Formula; Space group; System; Method; Result; observed
tetragonal CaPd3Ge (calcium palladium germanide); P4mm, No. 99; -; DFT-r2SCAN; "ε″ (interband, 3 eV) 10; ε″ (interband, 5 eV) 4.3"; -
orthorhombic Rb2O2 (rubidium oxide); Immm, No. 71; -; DFT-r2SCAN; "distance to the convex hull 0.0 meV/atom; cohesive energy of the solid 2.92 eV per atom; crystal density 3.81 g/cm3"; density = 3.6 g/cm³
hexagonal perovskite Ta4Ba5O15 (01-11); -; BaO-terminated, with Ba beneath, from the bulk band edges; DFT-HSE06; surface ionisation energy 4.93 eV; -
tetragonal Hg2Pb3S3Te2; I-4m2, No. 119; on the lattice of Cd3Hg2S3Te2; DFT-r2SCAN; harmonic average of the effective mass of holes over crystal directions 1.056 m_e; -
tetragonal La2Pt4CuSi3 (lanthanum platinum copper silicide); P-4m2, No. 115; -; DFT-r2SCAN; "unscreened Drude plasma frequency ħω_p 4.23 eV; minimum Drude plasma frequency over polarization directions 2.45 eV; lowest bulk plasmon energy 14.66 eV; solar-weighted absorptance of an optically thick sample 44 %; luminous transmittance of a 10 nm thick film 32 %; width of the hyperbolic region 0.00 eV"; -
cubic SrLaAgAl intermetallic; F-43m, No. 216; on the lattice of SrLaAgSn; LAK; calculated band gap Eg 0.00 eV; -
beta-Mg2Si; -; B_Si, in the growth that favours it most; r²SCAN with HSE06 band edges; defect formation energy at the valence band maximum (q = -1) 1.69 eV; -
tetragonal GaCu2BSe4; I-4, No. 82; conduction-band electrons; HSE06 + spin-orbit coupling; "peak τ-scaled power factor σS²/τ at 300 K 4.0 ×10¹⁰ W/(m K² s); peak τ-scaled power factor σS²/τ at 600 K 16 ×10¹⁰ W/(m K² s); peak τ-scaled power factor σS²/τ at 900 K 34 ×10¹⁰ W/(m K² s)"; -
tetragonal In3AgAs2Te2; P-4m2, No. 115; -; r²SCAN+rVV10; "Pugh's ductility index (B/G) 2.74; speed of sound (longitudinal) 3.63 km s⁻¹; transverse elastic wave velocity vt 1.80 km s⁻¹; Debye velocity 2.02 km s⁻¹; Debye temp. 192 K; lower limit of lattice thermal conductivity 0.41 W/m·K"; -
orthorhombic ordered Mg0.25Hg0.75Te (010); Pmn2_1, No. 31; Hg2Te2-terminated, with MgHgTe2 beneath; r²SCAN+rVV10; calculated Eg(surface) 0.45 eV; -
cubic MgPdCuGe (magnesium palladium copper germanide); F-43m, No. 216; -; DFT-r2SCAN; "mean atoms-in-molecules (AIM) basin volume for Mg 5.3 Å3; mean atoms-in-molecules (AIM) basin volume for Pd 20.5 Å3; mean atoms-in-molecules (AIM) basin volume for Cu 15.1 Å3; mean atoms-in-molecules (AIM) basin volume for Ge 17.7 Å3"; -
GaVO3; P63/mmc; -; GW (G₀W₀@r²SCAN); "separation of the spin-resolved valence band edges Ev↑ and Ev↓ 2.63 eV; quasi-particle pole strength at the valence band top 0.69; QP renormalization factor Z_CBM 0.70"; -
monoclinic PtPdCo6Si4 (platinum palladium cobalt silicide); Pm, No. 6; -; DFT-r2SCAN; "D(E) averaged from about 0.4 eV below to about 0.4 eV above EF 0.479 states/eV per atom; DOS spin polarization near EF -35.73 %; maximum spin magnetic moment on a single atom 1.345 μ_B"; -
orthorhombic AgAl intermetallic; Pmmn, No. 59; -; DFT-r2SCAN; "reflectivity at 450 nm 69 %; reflectivity at 550 nm 74 %; reflectivity at 633 nm 73 %; reflectivity at 650 nm 73 %"; -
tetragonal PdPt8 intermetallic; I4/mmm, No. 139; -; DFT-r2SCAN; "saturation magnetization 0.25 T; spin polarization of the density of states at the Fermi level -27 %"; -
monoclinic CaP7 (calcium phosphide); P2_1/c, No. 14; (10-2) surface, CaP-terminated, with 2 P beneath; DFT-r2SCAN; mean tensile surface stress (τ11 + τ22)/2 0.2 N/m; -
orthorhombic MoTlO2F3; Imma, No. 74; -; r²SCAN+rVV10; "distance to the convex hull 0.0 meV/atom; cohesive energy of the solid 4.74 eV per atom; crystal density 5.78 g/cm3; SOC-corrected formation energy -2.325 eV per atom"; -
tetragonal Sr5O4 (strontium oxide); I4/m, No. 87; -; DFT-r2SCAN; "elongation of the Wulff shape 1; degree of flatness of the equilibrium particle shape 1.067; relative area of the most exposed facet family in the Wulff construction 60 %; area-averaged γ of the equilibrium crystal shape (ECS) 0.43 J m⁻²; energy of formation of a 5 nm nanocrystal -2.480 eV per atom; degree of sphericity of the equilibrium crystal habit 0.82"; -
Zr4SiC2; P63/mmc; (10-11) surface; DFT-r2SCAN; E_surf 1.90 J m⁻²; -
Os(0001) in contact with Hf-terminated orthorhombic perovskite-structured SrHfO3(101); -; -; r²SCAN+rVV10; film–substrate separation 2.17 Å; -
Pt2RhSb; P4/mmm; -; DFT-r2SCAN; "ratio of absorption cross-section to particle volume for a small sphere suspended in water at wavelengths of 400 to 700 nm 8.6 μm²/μm³; ratio of absorption cross-section to particle volume for a small sphere suspended in water at wavelengths of 700 to 1350 nm 2.1 μm²/μm³"; -
monoclinic LiLuF4 (lithium lutetium fluoride); P2/c, No. 13; -; DFT-PBEsol; "crystal density 6.310 g/cm3; ⟨dNN⟩ 1.965 Å; lattice parameter a 5.025 Å; unit cell dimension b 5.197 Å; c lattice constant 5.198 Å; β (conventional cell) 90.25 °"; LiLuF4 (scheelite, I41/a): density = 6.19 g/cm³ (single crystal)
Ba2TeSe2; I4/mmm; electrons; HSE06 + spin-orbit coupling; "thermoelectric power (TEP) at 900 K with doping of 1e+18 per cubic centimetre -649 μV K⁻¹; thermoelectric power (TEP) at 900 K with doping of 1e+19 per cubic centimetre -451 μV K⁻¹; thermoelectric power (TEP) at 900 K with doping of 1e+20 per cubic centimetre -260 μV K⁻¹; thermoelectric power (TEP) at 900 K with doping of 1e+21 per cubic centimetre -111 μV K⁻¹"; -
rhombohedral LiInSe2 (lithium indium selenide); R-3m, No. 166; -; r²SCAN shifted to the HSE06 gap; "calculated absorption onset energy minus bandgap 0.96 eV; direct absorption edge (α = 10 μm⁻¹) 3.24 eV; direct optical absorption coefficient α at λ = 589 nm 0.19 per μm; maximum theoretical PV efficiency for a 0.5-micrometer-thick absorber (direct absorption only) 9.4 %"; -
Sr4BiP2; I-42d; -; r²SCAN+rVV10; "ε″ (interband, 3 eV) 10; ε″ (interband, 5 eV) 9.3"; -
trigonal Ca5Ta4O15 (calcium tantalum oxide); P-3c1, No. 165; at 600 K; DFT-r2SCAN; "phonon thermal conductivity 2.1 W/m·K; monoisotopic lattice thermal conductivity 2.1 W/m·K; lattice thermal conductivity κL for 100 nm grains 2.0 W/m·K; lattice thermal diffusivity (D_lat) 0.68 mm²/s; isochoric heat capacity per unit volume 3.10 MJ/(m³ K); heat-capacity-weighted anharmonic linewidth-to-frequency ratio in percent 6.5"; -
RaMg2S3; Immm; Bi substituting for S (6-fold site), 1 in 27; DFT-PBEsol; "M_tot per cell 1 μ_B; maximum spin magnetic moment on a single atom 0.299 μ_B"; -
Ti4SbAs2P; P-3m1; -; DFT-r2SCAN; DOS at EF 0.60 per eV per atom; -
tetragonal Sr2LaAgF8 (strontium lanthanum silver fluoride); I4/mmm, No. 139; on the lattice of Ca2LaAgF8; DFT-HSE06; calculated band gap Eg 5.55 eV; -
SrLaSbTe; R3m; Sr vacancy; r²SCAN+rVV10 with HSE06 band edges; "(-2/+2) level relative to the valence band maximum 0.31 eV; (-2/+2) level's depth below the conduction band minimum 0.60 eV"; -
tetragonal Ca2RhPt3Sb4 (calcium rhodium platinum antimonide); P-4m2, No. 115; -; DFT-r2SCAN; "L* 72; a* coordinate in CIELAB color space 4; colour coordinate b* 7; CIELAB chroma C* 8"; -
YGe/Ge(110) interface; -; -; r²SCAN with HSE06 band edges; "barrier height ΦBn 0.52 eV; barrier height ΦBp 0.14 eV"; -